Simulation summary

r²SCAN run on Ti6BiN [R-3m] finished: average partial charge on titanium by Bader partitioning = 0.62 e, average partial charge on bismuth by Bader partitioning = -1.58 e, average partial charge on nitrogen by Bader partitioning = -2.13 e